{"compound": "Zr4AuC2Bi", "space_group": "P-6m2", "method": "r²SCAN", "states at Fermi level with spin-orbit coupling [per eV per atom]": 0.54}
{"compound": "Hf4Pd3Pt", "space_group": "Pm", "method": "r²SCAN", "states at Fermi level with spin-orbit coupling [per eV per atom]": 0.65}
{"compound": "V5WCr6", "space_group": "Cmmm", "method": "r²SCAN", "states at Fermi level with spin-orbit coupling [per eV per atom]": 0.83, "cohesive energy with spin-orbit coupling [eV/atom]": 4.27}
{"compound": "Bi2CrS4", "space_group": "C2/m", "method": "r²SCAN", "states at Fermi level with spin-orbit coupling [per eV per atom]": 0.18}
{"compound": "Ca2AuBi", "space_group": "P4/mmm", "method": "r2SCAN+rVV10", "states at Fermi level with spin-orbit coupling [per eV per atom]": 0.32}
{"compound": "La4AuGeO", "space_group": "Cmcm", "method": "r²SCAN", "states at Fermi level with spin-orbit coupling [per eV per atom]": 0.56}
{"compound": "TiFePt2", "space_group": "I4/mmm", "method": "r²SCAN", "states at Fermi level with spin-orbit coupling [per eV per atom]": 0.51, "cohesive energy with spin-orbit coupling [eV/atom]": 5.65}
{"compound": "Mn4Pd3Au8", "space_group": "P4/mmm", "method": "r²SCAN", "states at Fermi level with spin-orbit coupling [per eV per atom]": 0.32}
{"compound": "Sc3AuGa5", "space_group": "P-62m", "method": "r²SCAN", "states at Fermi level with spin-orbit coupling [per eV per atom]": 0.33}
{"compound": "Y2Pd3Au4", "space_group": "C2/m", "method": "r²SCAN", "states at Fermi level with spin-orbit coupling [per eV per atom]": 0.39}
{"compound": "Ca2NiSbO6", "space_group": "P21/m", "method": "r2SCAN+U", "states at Fermi level with spin-orbit coupling [per eV per atom]": 0.05}
{"compound": "Y2Ni4IrGe3", "space_group": "P-4m2", "method": "r²SCAN", "states at Fermi level with spin-orbit coupling [per eV per atom]": 0.80}
{"compound": "Hg4CdF12", "space_group": "I4/mmm", "method": "r²SCAN", "states at Fermi level with spin-orbit coupling [per eV per atom]": 0.31}
{"compound": "HfTiMoPd", "space_group": "P4mm", "method": "r²SCAN", "states at Fermi level with spin-orbit coupling [per eV per atom]": 0.60}
{"compound": "VWIr2", "space_group": "Cmmm", "method": "r²SCAN", "states at Fermi level with spin-orbit coupling [per eV per atom]": 0.75, "cohesive energy with spin-orbit coupling [eV/atom]": 6.66}
{"compound": "NiSbO2", "space_group": "R-3m", "method": "r2SCAN+U", "states at Fermi level with spin-orbit coupling [per eV per atom]": 0.20}
{"compound": "Ca2In8Bi", "space_group": "P4/mmm", "method": "r²SCAN", "states at Fermi level with spin-orbit coupling [per eV per atom]": 0.48}
{"compound": "MnSb2O6", "space_group": "C2/m", "method": "r2SCAN+U", "states at Fermi level with spin-orbit coupling [per eV per atom]": 0.12}
{"compound": "PuRu3C", "space_group": "Pm-3m", "method": "r²SCAN", "states at Fermi level with spin-orbit coupling [per eV per atom]": 0.35}
{"compound": "Hf2ZrRh3", "space_group": "P-3m1", "method": "r²SCAN", "states at Fermi level with spin-orbit coupling [per eV per atom]": 0.76, "cohesive energy with spin-orbit coupling [eV/atom]": 6.43}
{"compound": "La3Pt4Ga4", "space_group": "Immm", "method": "r²SCAN", "states at Fermi level with spin-orbit coupling [per eV per atom]": 0.47}
{"compound": "MgZr2Ir2", "space_group": "Immm", "method": "r²SCAN", "states at Fermi level with spin-orbit coupling [per eV per atom]": 0.74, "cohesive energy with spin-orbit coupling [eV/atom]": 5.88}
{"compound": "Au3Sb", "space_group": "Pnma", "method": "r²SCAN", "states at Fermi level with spin-orbit coupling [per eV per atom]": 0.33}
{"compound": "Ti2Pd2Au3", "space_group": "C2/m", "method": "r²SCAN", "states at Fermi level with spin-orbit coupling [per eV per atom]": 0.53}